GaIn3P3Sb (Amm2, No. 38) / HSE06 hybrid DFT / volume of the conventional unit cell (16 atoms): 422.8 Å³
V3O2Te4 (C2/m, No. 12) / r2SCAN meta-GGA / volume of the conventional unit cell (18 atoms): 455.4 Å³ / volume per atom: 25.30 Å³
ZrHfSr2O6 (Pmna, No. 53) / vdW-DF2 / volume of the conventional unit cell (20 atoms): 294.8 Å³
RuScCa2O6 (P21/c, No. 14) / r2SCAN meta-GGA / volume of the conventional unit cell: 236.6 Å³ / number of formula units Z: 2
GaSb-I / PBE+D3(BJ) / volume of the conventional unit cell: 230.3 Å³ / number of atoms in the cell: 8
Al4SbP3 (P-43m, No. 215) / r2SCAN meta-GGA / volume of the conventional unit cell: 180.1 Å³ / number of formula units Z: 1 / volume per atom: 22.51 Å³
Sc6Ga2N (Fm-3m) / r2SCAN meta-GGA / volume of the conventional unit cell (Z = 4): 675.6 Å³ / volume per atom: 18.77 Å³
KLiWO4 (P63) / HSE06 hybrid DFT / volume of the conventional unit cell: 253.8 Å³ / number of atoms in the cell: 14
WFe4Al5 (P4/mmm) / r2SCAN meta-GGA / volume of the conventional unit cell: 132.8 Å³ / number of formula units Z: 1
V3Cr2O9 (Cc, No. 9) / PBE+U / volume of the conventional unit cell (Z = 4): 710.6 Å³
AlGaPAs (R3m, No. 160) / GFN1-xTB (tight binding) / volume of the conventional unit cell (hexagonal axes): 267.0 Å³ / number of formula units Z: 3
Sn3Si7 (R3m, No. 160) / DFT (PBEsol) / volume of the conventional unit cell (hexagonal axes): 720.1 Å³ / number of atoms in the cell: 30